First-principles data

Fr₂HgPo₂ in C2/m, monoclinic / r²SCAN+rVV10 / unit cell volume 514.4 Å³ / number of formula units Z 2
Hf3CrMn2 in Fd-3m / PBE / cell volume V (Z = 16) 1587 Å³